Simulation summary

| Compound | Space group | Theory | Remark | Result |
|---|---|---|---|---|
| Ti₂NiRuSb₂ | I-42d | r2SCAN | signs depend on the cell's orientation | electronic part of the linear electro-optic coefficient r63 0.15 pm/V; electronic part of the linear electro-optic coefficient r41 0.15 pm/V |
| half-Heusler TiCoSb | F-43m | r2SCAN | signs depend on the cell's orientation | piezoelectric strain constant d14 -18.0 pC/N |
| PbLu2Se4 | Pnma | r²SCAN+rVV10 | - | m*_h,∥c 0.55 m₀; effective hole mass parallel to a 1.3 m₀; hole effective mass along b 1.5 m₀ |
| ZnAl₂SnP₄ | I-4 | HSE06 | - | calculated direct band gap 2.18 eV; bandgap calculated with spin–orbit coupling (SOC) 2.02 eV |